DFT results

Q: What does MACE-MPA-0 (machine-learned potential) give for NaSn3 (space group Pm-3m, #221)?
A: The cell volume (4 atoms) is 106.3 Å³.

Q: What does r2SCAN+rVV10 give for PdCr2Te6 (space group P-31m, #162)?
A: The unit cell volume is 231.5 Å³ and the number of atoms in the cell is 9.

Q: What does r2SCAN+rVV10 give for ReBr5 (space group P-1, #2)?
A: The cell volume V (Z = 2) is 340.8 Å³.

Q: What does DFT-PBEsol give for LuPd2Sb (space group Fm-3m, #225)?
A: The volume of the unit cell (16 atoms) is 293.8 Å³.

Q: What does BLYP give for Ruddlesden-Popper Sr2ZrO4?
A: The unit cell volume (Z = 2) is 228.7 Å³.

Task: estimate the DFT-PBEsol result for TaWN (space group P4/nmm).
Answer: unit cell volume (6 atoms) 73.72 Å³ and volume per atom 12.29 Å³

Q: What does SevenNet-l3i5 (machine-learned potential) give for SrIrRhO6 (space group P-31m)?
A: The conventional cell volume (18 atoms) is 255.2 Å³.

Task: estimate the DFT-r2SCAN result for InAlPSb (space group P2_1/m, #11).
Answer: cell volume V 184.3 Å³ and number of atoms in the cell 8

Q: What does r2SCAN+rVV10 give for Ag4(SO4)Te (space group P2_13, #198)?
A: The unit cell volume is 646.8 Å³, the number of atoms in the cell is 40 and the volume per atom is 16.17 Å³.

Q: What does WC give for Y3Ru2In (space group P4/mmm, #123)?
A: The unit-cell volume is 127.4 Å³ and the number of atoms in the cell is 6.

Task: estimate the DFT-PBEsol result for Al4PAs2Sb (space group R3m, #160).
Answer: unit cell volume (hexagonal axes) 570.4 Å³, number of formula units Z 3 and volume per atom 23.77 Å³

Q: What does DFT-PBEsol give for NaLiBa2Ca4N2 (space group Amm2)?
A: The conventional cell volume is 648.9 Å³ and the number of atoms in the cell is 20.

Q: What does DFT-r2SCAN give for rock salt NbC?
A: The unit cell volume (8 atoms) is 91.57 Å³.

Task: estimate the DFT-r2SCAN result for K2Zr6O13 (space group C2/m).
Answer: cell volume 655.6 Å³ and number of formula units Z 2

Q: What does DFT-r2SCAN give for NaLiSiF6 (space group P312, #149)?
A: The unit cell volume (Z = 1) is 100.3 Å³.

Q: What does DFT-PBEsol give for MgZn4S3Te2 (space group I-4m2, #119)?
A: The cell volume V is 464.9 Å³, the number of formula units Z is 2 and the volume per atom is 23.25 Å³.

Q: What does DFT-r2SCAN give for Y3Pt5Al6 (space group P-3m1, #164)?
A: The unit cell volume (14 atoms) is 269.1 Å³ and the volume per atom is 19.22 Å³.

Q: What does r2SCAN+rVV10 give for Ta2NbB3S2 (space group P3m1, #156)?
A: The conventional cell volume (Z = 1) is 108.6 Å³ and the volume per atom is 13.58 Å³.

Task: estimate the PET-MAD-S 1.6 (machine-learned potential) result for SiGe (space group Imm2, #44).
Answer: volume of the conventional unit cell 428.0 Å³ and number of formula units Z 10

Q: What does DFT-PBE give for HfWO4 (space group Pmn2_1, #31)?
A: The conventional cell volume is 146.3 Å³ and the number of atoms in the cell is 12.

Q: What does DFT-r2SCAN give for Sc2NiGa8 (space group P4/mmm)?
A: The unit cell volume (11 atoms) is 179.1 Å³.

Q: What does DFT-r2SCAN give for YPd2Zn4 (space group P4_2/mnm, #136)?
A: The unit cell volume is 232.3 Å³ and the number of formula units Z is 2.

Task: estimate the r2SCAN+U result for NaLi2CrF6 (space group R3, #146).
Answer: unit cell volume (hexagonal axes) 323.1 Å³ and number of atoms in the cell 30

Task: estimate the DFT-PBEsol result for CdZn3Se4 (space group Pm, #6).
Answer: unit cell volume 190.6 Å³ and number of formula units Z 1

Q: What does r2SCAN+U give for Cu2NiO3 (space group P-1, #2)?
A: The unit cell volume is 489.1 Å³ and the number of formula units Z is 8.

Task: estimate the DFT-PBEsol result for TaMoN2 (space group P-3m1).
Answer: conventional cell volume (Z = 1) 40.85 Å³

Q: What does SevenNet-0 (machine-learned potential) give for Na3Ce2C4O12F (space group P6_3/mmc, #194)?
A: The unit cell volume (Z = 2) is 520.2 Å³.

Task: estimate the DFT-r2SCAN result for CdAl4As2P2S (space group Pm, #6).
Answer: cell volume V 444.5 Å³ and number of formula units Z 2

Task: estimate the DFT-r2SCAN result for Ti2NiAu (space group P4mm, #99).
Answer: unit cell volume (Z = 1) 60.38 Å³

Q: What does DFT-r2SCAN give for SrTaSbO6 (space group P312, #149)?
A: The volume of the conventional unit cell is 130.8 Å³, the number of formula units Z is 1 and the volume per atom is 14.53 Å³.

Q: What does DFT-PBEsol give for antifluorite Rb2S (space group Fm-3m, #225)?
A: The volume of the conventional unit cell is 452.7 Å³ and the number of formula units Z is 4.

Q: What does MS0 give for Sc4Pd4SnPb (space group P4/m, #83)?
A: The conventional cell volume (10 atoms) is 191.6 Å³.